## ordered Sc0.6Al0.2In0.2N in Cm
PET-MAD-S 1.6 (machine-learned potential) results
volume of the unit cell (20 atoms): 219.8 Å³